Simulation summary

1. K2B4O5(OH)4·H2O (P-1): DFT-r2SCAN O 2p electron count per atom (filled states) 5.0, occupied O 2p band centre relative to the VBM -2.87 eV
2. Y2CoRh2Ge (C2/m): MS2 electronic density of states near the Fermi level (within about 0.4 eV) 0.669 states/eV per atom
3. Y2Ni2CGe2 (C2/m), under 16 GPa: DFT-r2SCAN electronic density of states near the Fermi level (within about 0.2 eV) 0.629 states/eV per atom
4. BaPd2PtGa4 (R-3m): DFT-r2SCAN average volume per atom 19.7 Å^3/atom
5. Ge2SbTe4 (C2/m): r2SCAN+rVV10 Ge 4s electron count per atom (filled states) 1.8, mean energy of the filled germanium 4s states measured from the Fermi level -7.60 eV, Ge 4p electron count per atom (filled states) 2.2, Sb 5s electron count per atom (filled states) 1.9, mean energy of the filled antimony 5s states measured from the Fermi level -9.15 eV, Sb 5p electron count per atom (filled states) 2.8
6. antiperovskite Ni3ZnC, biaxially strained by +1.6% in the (001) plane: DFT-r2SCAN lowest ω_opt(Γ) (< 0 if imaginary) 138.8 cm⁻¹
7. La3BiAsO (P21/m): r2SCAN+rVV10 compression modulus 54 GPa
8. IrGe (Pnma): DFT-r2SCAN mean CLTE (1000 K) 9.0 ppm/°C, mean CLTE (1300 K) 9.1 ppm/°C